Calculated properties

formula, space group, method, result, measured
orthorhombic TaVCoPt, "Pmmm, no. 47", r2SCAN, energy above hull 67 meV/atom; cohesive energy 6.13 eV/atom; states at Fermi level 0.54 per eV per atom; unenhanced Sommerfeld coefficient 5.12 mJ/(mol K²); density 14.22 g/cm³; formation energy with spin-orbit coupling -0.382 eV/atom, -
monoclinic Ba2ZnSn2, "C2/m, no. 12", r2SCAN, energy above hull 70 meV/atom; cohesive energy 3.06 eV/atom; states at Fermi level 0.49 per eV per atom; unenhanced Sommerfeld coefficient 5.80 mJ/(mol K²); density 5.51 g/cm³; formation energy with spin-orbit coupling -0.652 eV/atom, -
monoclinic ZrTi2NiPd3As4, "Pm, no. 6", r2SCAN, energy above hull 30 meV/atom; cohesive energy 4.74 eV/atom; states at Fermi level 0.15 per eV per atom; unenhanced Sommerfeld coefficient 3.7 mJ/(mol K²); density 7.80 g/cm³, -
cubic Pd13S3, "Fd-3m, no. 227", r2SCAN, energy above hull 96 meV/atom; cohesive energy 3.99 eV/atom; states at Fermi level 0.72 per eV per atom; unenhanced Sommerfeld coefficient 27.2 mJ/(mol K²); density 10.35 g/cm³, -
orthorhombic MgAgAl2, "Cmcm, no. 63", r2SCAN, energy above hull 35 meV/atom; cohesive energy 3.02 eV/atom; states at Fermi level 0.28 per eV per atom; unenhanced Sommerfeld coefficient 2.64 mJ/(mol K²); density 4.24 g/cm³, -
orthorhombic Li5Pd6Sn, "Cmmm, no. 65", r2SCAN, energy above hull 0.0 meV/atom; cohesive energy 3.48 eV/atom; states at Fermi level 0.22 per eV per atom; unenhanced Sommerfeld coefficient 6.2 mJ/(mol K²); density 7.92 g/cm³; formation energy with spin-orbit coupling -0.498 eV/atom, -
orthorhombic La8MgAl2, "Immm, no. 71", r2SCAN, energy above hull 66 meV/atom; cohesive energy 3.81 eV/atom; states at Fermi level 1.27 per eV per atom; unenhanced Sommerfeld coefficient 32.9 mJ/(mol K²); density 5.57 g/cm³, -
Mg3Sn7, C2/m, r2SCAN, energy above hull 180 meV/atom; cohesive energy 2.73 eV/atom; states at Fermi level 0.46 per eV per atom; unenhanced Sommerfeld coefficient 10.9 mJ/(mol K²); density 5.97 g/cm³; formation energy with spin-orbit coupling 0.066 eV/atom, -
hexagonal Sc8CoGa3, "P6_3mc, no. 186", r2SCAN, energy above hull 0.0 meV/atom; cohesive energy 4.29 eV/atom; states at Fermi level 0.13 per eV per atom; unenhanced Sommerfeld coefficient 3.7 mJ/(mol K²); density 4.34 g/cm³, -
tetragonal La2ZrPt4Ga3, "P-4m2, no. 115", r2SCAN, energy above hull 56 meV/atom; cohesive energy 5.55 eV/atom; states at Fermi level 0.70 per eV per atom; unenhanced Sommerfeld coefficient 16.6 mJ/(mol K²); density 11.12 g/cm³; formation energy with spin-orbit coupling -1.059 eV/atom, -
W2NiP3, C2/m, r2SCAN, energy above hull 45 meV/atom; cohesive energy 5.56 eV/atom; states at Fermi level 0.37 per eV per atom; unenhanced Sommerfeld coefficient 5.28 mJ/(mol K²); density 10.26 g/cm³; formation energy with spin-orbit coupling -0.417 eV/atom, -
tetragonal TaRu4Ga3, "I4/mmm, no. 139", r2SCAN, energy above hull 0.0 meV/atom; cohesive energy 5.72 eV/atom; states at Fermi level 0.46 per eV per atom; unenhanced Sommerfeld coefficient 8.72 mJ/(mol K²); density 11.79 g/cm³; formation energy with spin-orbit coupling -0.515 eV/atom, -
EuRu(PO4)2, C2/m, r2SCAN, energy above hull 12 meV/atom; cohesive energy 5.53 eV/atom; states at Fermi level 0.67 per eV per atom; unenhanced Sommerfeld coefficient 19.0 mJ/(mol K²); density 4.93 g/cm³, -
monoclinic Ca2InGa2, "C2/m, no. 12", r2SCAN, energy above hull 47 meV/atom; cohesive energy 3.00 eV/atom; states at Fermi level 0.36 per eV per atom; unenhanced Sommerfeld coefficient 4.25 mJ/(mol K²); density 4.46 g/cm³, -
tetragonal Ni15Al4Si, "P4/mmm, no. 123", r2SCAN, energy above hull 1 meV/atom; cohesive energy 4.87 eV/atom; states at Fermi level 0.58 per eV per atom; unenhanced Sommerfeld coefficient 27.4 mJ/(mol K²); density 7.78 g/cm³, -
B1 yttrium monoarsenide (YAs), -, r2SCAN, energy above hull 0.0 meV/atom; cohesive energy 5.31 eV/atom; states at Fermi level 0.08 per eV per atom; unenhanced Sommerfeld coefficient 0.36 mJ/(mol K²); density 5.51 g/cm³, "cohesive energy 1043 kJ/mol, or 5.405 eV per atom (heats of formation), density 5.59 g/cm³ (298 K)"